Calculated properties

Q: What does r2SCAN give for tetragonal Sr2CaSn2 in #127?
A: The net spin moment (with spin-orbit coupling) is 0.39 μB per formula unit.

Task: estimate the r2SCAN result for tetragonal TaNi9Ga2 in #123.
Answer: net spin moment (with spin-orbit coupling) 0.82 μB per formula unit

Task: estimate the r²SCAN+rVV10 result for La5GaBi2 in Pbam.
Answer: net spin moment (with spin-orbit coupling) 2.99 μB per formula unit

Task: estimate the r2SCAN result for orthorhombic Y4IrAl3 in #25.
Answer: net spin moment (with spin-orbit coupling) 0.38 μB per formula unit

Task: estimate the r²SCAN+rVV10 result for rhombohedral La8Ir3AsTe4 in #166.
Answer: net spin moment (with spin-orbit coupling) 0.73 μB per formula unit

Q: What does r²SCAN+rVV10 give for Ba3PtAs in P21/c?
A: The net spin moment (with spin-orbit coupling) is 0.60 μB per formula unit.

Task: estimate the r2SCAN result for orthorhombic Ba6Si2Bi in #71.
Answer: net spin moment (with spin-orbit coupling) 0.77 μB per formula unit

Task: estimate the r2SCAN result for orthorhombic Ti8Pt7Al15 in #44.
Answer: net spin moment (with spin-orbit coupling) 0.92 μB per formula unit

Q: What does r2SCAN give for Co2SbTe3 in Pm?
A: The net spin moment (with spin-orbit coupling) is 1.01 μB per formula unit.

Q: What does r2SCAN give for hexagonal YHg2 in #191?
A: The net spin moment (with spin-orbit coupling) is 0.24 μB per formula unit.

Task: estimate the r²SCAN+U result for orthorhombic W2O4(PO4) in #19.
Answer: net spin moment (with spin-orbit coupling) 0.94 μB per formula unit

Task: estimate the r²SCAN+U result for Mn5Sn(PO4)6 in P1.
Answer: net spin moment (with spin-orbit coupling) 5.00 μB per formula unit